Simulation summary

CoIn3Y8 (space group P63mc)
functional: r2SCAN
unit cell volume: 660.5 Å³
number of atoms in the cell: 24

CrCuS4Zr (space group Imma)
functional: r2SCAN
unit cell volume: 527.8 Å³
number of atoms in the cell: 28
volume per atom: 18.85 Å³

KNa5Sb2 (space group P3m1)
functional: PET-OMAD-S (machine-learned potential)
unit cell volume: 247.2 Å³
number of atoms in the cell: 8

Bi3S6Sb (space group Cm)
functional: PET-OMAD-S+D3(BJ) (machine-learned potential)
unit cell volume (20 atoms): 451.3 Å³
volume per atom: 22.57 Å³

yttrium tantalate (space group Cmc21)
functional: r2SCAN
unit cell volume (24 atoms): 315.6 Å³
volume per atom: 13.15 Å³

FeS6Ti3 (space group P-31c)
functional: r2SCAN
unit cell volume: 360.6 Å³
number of formula units Z: 2

Al8Ir (space group I4/mmm)
functional: PBEsol
unit cell volume (Z = 2): 275.6 Å³

BaNb2O8Pb2 (space group R3m)
functional: HSE06
unit cell volume (hexagonal axes): 673.4 Å³
number of formula units Z: 3

IrNi2Si4 (space group R-3m)
functional: SCAN+rVV10
unit cell volume (hexagonal axes, 21 atoms): 277.9 Å³

N4TbTiV (space group P-1)
functional: r2SCAN+rVV10
unit cell volume (Z = 4): 378.6 Å³
volume per atom: 13.52 Å³

Co4Ir2MoNb (space group Amm2)
functional: r2SCAN
unit cell volume: 206.0 Å³
number of formula units Z: 2

rhodium oxyhydroxide (space group R3m)
functional: optB86b-vdW
unit cell volume (hexagonal axes): 111.6 Å³
number of atoms in the cell: 12

Cu4Ni2Sb7Sn (space group Pm)
functional: PBEsol
unit cell volume (14 atoms): 277.4 Å³

AgHf2Nb (space group P4/mmm)
functional: HISS
remark: doubtful: it relaxed to a cell whose proportions differ from the given one's by over 8%
unit cell volume (Z = 1): 81.04 Å³
volume per atom: 20.26 Å³

AsMn5 (space group Cmmm)
functional: r2SCAN
remark: doubtful: it relaxed to a cell whose proportions differ from the given one's by over 8%
unit cell volume (Z = 2): 184.9 Å³

CuNiSe2 (space group P-3m1)
functional: r2SCAN
unit cell volume: 65.68 Å³
number of atoms in the cell: 4
volume per atom: 16.42 Å³

FeBr3 (space group R-3c)
functional: r2SCAN+U+rVV10
unit cell volume (hexagonal axes): 610.8 Å³
number of formula units Z: 6

HfAl4C4 (space group P-3m1)
functional: LDA
unit cell volume: 204.1 Å³
number of formula units Z: 2

ordered Zn0.4Cd0.2Hg0.4Se0.4Te0.6 (space group Cm)
functional: PBEsol
unit cell volume (20 atoms): 587.9 Å³

10H-zinc sulphide
functional: PBE
unit cell volume (20 atoms): 403.9 Å³

AgF16Ga15O16 (space group P2)
functional: r2SCAN+rVV10
unit cell volume (48 atoms): 512.2 Å³
volume per atom: 10.67 Å³

Sc2WC2 (space group C2/c)
functional: PBEsol
unit cell volume: 273.2 Å³
number of atoms in the cell: 20

sodium sulphite (space group P21/c)
functional: r2SCAN
unit cell volume: 307.8 Å³
number of atoms in the cell: 24

Ga3PtSr (space group I4mm)
functional: HSE12s
unit cell volume: 206.6 Å³
number of formula units Z: 2